{"formula": "γ'-molybdenum monocarbide", "sg": "P6₃/mmc, hexagonal", "xc": "HSE", "cell volume [Å³]": 81.55, "number of formula units Z": 4}
{"formula": "Ba2BiSbO5", "sg": "P21", "xc": "MACE-MPA-0+D3(BJ) (machine-learned potential)", "unit cell volume (18 atoms) [Å³]": 331.3, "volume per atom [Å³]": 18.40}